First-principles data

With DFT-r2SCAN, we obtain for Nb₃B₂ in No. 127 a coefficient of thermal expansion (CTE) in the a direction at 300 K of 5.0 10⁻⁶/K, an axial thermal expansivity (1/b)(db/dT) at 300 K of 5.0 10⁻⁶/K and an axial thermal expansivity α_c at 300 K of 5.7 10⁻⁶/K. Experiment gives it a linear thermal expansion coefficient of 13.8 10⁻⁶/K (300 to 1300 K).
Calculations on Sn₄Te₅ in No. 164 with r²SCAN+rVV10 yield a theoretical SOC-corrected band gap of 0.00 eV.
With HISS, we obtain for SrLaPt₄ in No. 12 a theoretical band gap of 0.0 eV.
Calculations on LaIrIn in Pnma with DFT-r2SCAN yield a mean atomic volume of 23 Å3/atom.
With r²SCAN+rVV10 shifted to the HSE06 gap, we obtain for Cs2Pb2Br5F in Amm2 a n(0) of 2.03, a high-frequency relative permittivity of 4.10, a n at 589 nm of 2.16, a long-wavelength Δn of 0.222, a birefringence Δn at 589 nm of 0.320 and a ν_d of 8.4.
Calculations on Au₂Ga in No. 194 with DFT-HSE06 yield a lowest optical phonon frequency at Γ (imaginary shown as negative) of 56.12 1/cm.
With DFT-HSE06, we obtain for ErSCl in No. 59 (remark: 4f levels left out) a theoretical minimum direct band gap of 3.86 eV.
With DFT-HSE06, we obtain for RbZnNiCl6 in C2 a theoretical band gap of 1.5 eV.
Calculations on Bi₆SnO₁₂ in No. 148 with DFT-r2SCAN yield a ΔE_f of -1.2 eV per atom.
Calculations on N on O's site in CaGa2O4 in Pna21 (site 4a at 0.09 0.13 0.52) with r²SCAN with HSE06 band edges yield a zero-phonon line energy E_ZPL for capture of a hole by the defect with charge -1 of 2.77 eV, a Franck–Condon shift for hole capture at charge -1 of 1.22 eV, a ⟨ħω⟩ (h⁺ capture, initial q = -1) of 49 meV, a HR factor S, lower limit (h⁺ capture, charge state -1) of 24.7, a classical hole capture barrier (q = -1) of 0.49 eV and an E_em (radiative h⁺ capture, initial charge -1) of 1.55 eV.
Calculations on δ′-Ti₂N (600 K) with DFT-r2SCAN (remark: metallic, and in good metals electrons carry most of the heat; by r2SCAN, their part is 19 W/(m K) at 300 K; the lattice part leaves out scattering by electrons, so may be too high) yield a phononic part of the thermal conductivity of 23 W/(m·K), an isotopically pure κ_ph of 24 W/(m·K), a lattice thermal conductivity including grain-boundary scattering (100 nm grains) of 14 W/(m·K), a thermal diffusivity of the lattice of 7.5 mm²/s, a C_V of 3.05 MJ/(m³ K) and a heat-capacity-weighted relative anharmonic linewidth (% of phonon frequency) of 1.0.
Calculations on a Hf atom occupying an Y lattice site in YF₃ in No. 165 with DFT-HSE06 yield a transition level ε(+/0) measured from the VBM of 8.11 eV, a transition level ε(+/0) measured down from the CBM of 1.91 eV, a transition level ε(2-/3-) measured from the VBM of 8.94 eV and a transition level ε(2-/3-) measured down from the CBM of 1.08 eV.
With DFT-r2SCAN, we obtain for a (110)-oriented Ta₃Nb₃V₂Ir₈Ge₈ surface in No. 81 a work function of 4.5 eV.
Calculations on Cr₄B in No. 47 with DFT-r2SCAN yield a maximum local moment m_max of 2.47 μ_B, a magnetisation μ_0M of 0.11 T and an abs((N_↑ − N_↓)/(N_↑ + N_↓)) at E_F of 22 %.
With DFT-r2SCAN, we obtain for Ca₂Pt₂Cu in No. 71 a density of states at the Fermi energy including spin-orbit interaction of 0.34 per eV per atom and a binding energy per atom relative to free atoms (SOC included) of 4.47 eV per atom.
With DFT-HSE06, we obtain for Cs₃Ir₂H₉ in No. 194 a theoretical band gap of 3.5 eV.
With r²SCAN+rVV10, we obtain for a (0001)-oriented ZrOSe surface in No. 166 a surface ionization potential (IP) of 6.4 eV.
With r²SCAN+rVV10, we obtain for TlAgRe₂O₈ in No. 12 a principal component of the electric field gradient at the thallium site of -6.70 ×10²¹ V/m², an asymmetry parameter of the electric field gradient at Tl of 0.71, a principal component of the electric field gradient at the silver site of -7.61 ×10²¹ V/m², an asymmetry parameter of the electric field gradient at Ag of 0.43, a principal component of the electric field gradient at the rhenium site of -8.23 ×10²¹ V/m² and an asymmetry parameter of the electric field gradient at Re of 0.25.
With PBEsol+DMFT, we obtain for TiWCo₅IrAl₄ in No. 47 a largest paramagnetic-state d-shell local moment at long times of 0.425 μ_B, a largest unscreened (instantaneous) d-shell local moment of 1.587 μ_B and a mass enhancement factor of 1.541.
Calculations on YCuTe2 in P3m1 with DFT-r2SCAN yield an ordinary index of refraction n_o (E ⊥ c) of 3.294 and a refractive index for light polarized along the c axis of 3.266.
With DFT-r2SCAN, we obtain for LaPd2Au4 in I4/mmm an average partial charge on lanthanum by Bader partitioning of 1.76 e, an average partial charge on palladium by Bader partitioning of -0.05 e and an average partial charge on gold by Bader partitioning of -0.42 e.
With DFT-r2SCAN, we obtain for MnFeIrSn in No. 47 (remark: without LO-TO splitting) a top zone-centre optical mode of 250 1/cm.
With DFT-r2SCAN, we obtain for Ba₃PtAg₂ in No. 10 a bare Drude plasma energy of 2.86 eV, a lowest principal unscreened plasma frequency of 2.27 eV, an energy of the lowest plasmon mode of 6.49 eV, a plasmonic figure of merit −ε′/ε″ at 633 nm of 0.19, a total solar absorptance of an opaque surface of 52 % and a visible light transmittance of a 10 nm film of 52 %.
With DFT-r2SCAN, we obtain for TlBiCr₂O₈ in No. 147 a Cr–O nearest-neighbor distance of 1.60 angstrom, a Bi–O nearest-neighbor distance of 2.31 angstrom and a Tl–O nearest-neighbor distance of 3.09 angstrom.